Simulation summary

crystal, symmetry, functional, result
TlAlTiO4, Imm2, r²SCAN, hole effective mass along the a axis 4.1 m_0; m_h* (∥ b) 8.1 m_0; c-axis hole effective mass 46 m_0
Na2YBiO4, P2/m, PBEsol, formation energy per atom -2.14 eV atom⁻¹
Cs2Li2BaBr6, C2/m, r2SCAN+rVV10, shortest Li–Br bond length 2.38 Å; shortest Ba–Br bond length 3.15 Å; shortest Cs–Br bond length 3.61 Å
PdPtCu2, P4/mmm, r²SCAN, mean atoms-in-molecules (AIM) charge on Pd -0.16 e; mean atoms-in-molecules (AIM) charge on Pt -0.52 e; mean atoms-in-molecules (AIM) charge on Cu 0.34 e